compound & symmetry & method & remark & result \\
\hline
Hg3VTe2F6 & C2/m & r2SCAN+U & - & energy above the ground-state hull 0.0 meV per atom; mass per unit volume 6.91 g cm⁻³; E_form (SOC) -1.835 eV per atom \\
Rb3KMg2Cl8 & P-3m1 & r2SCAN+rVV10 & - & energy above the ground-state hull 86 meV per atom; crystal binding energy relative to isolated atoms 3.47 eV per atom; mass per unit volume 2.34 g cm⁻³ \\
Na3Tb3ZrS8 & R-3m & DFT-r2SCAN & 4f levels left out & energy above the ground-state hull 0.0 meV per atom; mass per unit volume 4.15 g cm⁻³ \\
FrBiSe2 & R-3m & r2SCAN+rVV10 & - & energy above the ground-state hull 0.0 meV per atom; mass per unit volume 7.13 g cm⁻³; E_form (SOC) -0.811 eV per atom \\
K2CdSnCl6 & R3 & r2SCAN+rVV10 & - & energy above the ground-state hull 46 meV per atom; crystal binding energy relative to isolated atoms 3.15 eV per atom; mass per unit volume 3.00 g cm⁻³; E_form (SOC) -1.695 eV per atom \\
Li4FeHfO6 & C2 & r2SCAN+U & - & energy above the ground-state hull 38 meV per atom; mass per unit volume 5.32 g cm⁻³; E_form (SOC) -2.432 eV per atom \\
Na3ErBi2Se6 & C2/m & r2SCAN+rVV10 & 4f levels left out & energy above the ground-state hull 3 meV per atom; mass per unit volume 6.05 g cm⁻³; E_form (SOC) -1.187 eV per atom \\
GdGeSbO6 & P312 & DFT-r2SCAN & - & energy above the ground-state hull 0.0 meV per atom; crystal binding energy relative to isolated atoms 5.39 eV per atom; mass per unit volume 6.64 g cm⁻³; E_form (SOC) -2.330 eV per atom \\